Al1 Cu1 Se4 Sn1 in #82 / HSE06 with spin–orbit coupling / conductivity-to-relaxation-time ratio (undoped, a direction, 900 K) 0.00049 ×10¹⁸ per Ω m s / σ_cc/τ at zero doping and T = 900 K 0.00031 ×10¹⁸ per Ω m s
Ba2 O6 Sb1 Sn1 in #225 / r2SCAN meta-GGA / mean Bader effective charge Q_B of Ba 1.60 e / mean Bader effective charge Q_B of Sn 2.36 e / mean Bader effective charge Q_B of Sb 2.63 e / mean Bader effective charge Q_B of O -1.36 e
Au1 In1 Te2 in #2 / r2SCAN meta-GGA / r2SCAN-calculated gap in the absence of spin-orbit effects 0.45 eV
Ga3 In1 Se3 Te1 in #8 / rVV10 / bulk elastic modulus 28 GPa
Co1 Mn1 Rh2 in #123 / r2SCAN meta-GGA / reflectivity (450 nm) 56 % / reflectivity (550 nm) 60 % / reflectivity (633 nm) 62 % / reflectivity (650 nm) 62 %
ZnAl2GeN4 in I-42m, interstitial Ag / r2SCAN, against HSE06's band edges / deepest defect level measured from the nearest band edge 0.78 eV
ScZrN in P-6m2 / r2SCAN meta-GGA / calculated VBM–CBM gap 0.0 eV
Nb4MoSb4 in I4/m, (100) surface, ending in Sb over Nb / r2SCAN meta-GGA / surface energy per unit area 1.0 J m-2
orthorhombic iron tetraboride, dilute Nb dopant on a Fe site / r2SCAN meta-GGA / enthalpy of solution at saturation 2.83 eV / misfit volume ΔV 10.7 Å³ per solute atom
Cd1 O6 Pt1 Sn2 in #65, -1.5% axial strain in the [001] direction / DFT (PBEsol) / density of states within about 0.2 eV of the Fermi energy 0.074 states/eV per atom / strain energy 1.950 meV per atom / longitudinal stress in uniaxial tension (+) or compression (−) -3.282 GPa
In3AlSbP3 in Pmm2 / DFT (PBEsol) / minimum optical phonon frequency ω_min at the Γ point (imaginary modes negative) 59.03 cm^-1
Li2 Na1 O6 Rh3 in #12 / r2SCAN meta-GGA / electric field gradient V_zz at Na -0.191 ×10²¹ V/m² / quadrupole asymmetry parameter for sodium 0.49 / magnitude of e²qQ/h at the Na site 0.481 MHz / maximum sodium nuclear quadrupole resonance (NQR) frequency 0.250 MHz / electric field gradient V_zz at Li 0.042 ×10²¹ V/m² / quadrupole asymmetry parameter for lithium 0.05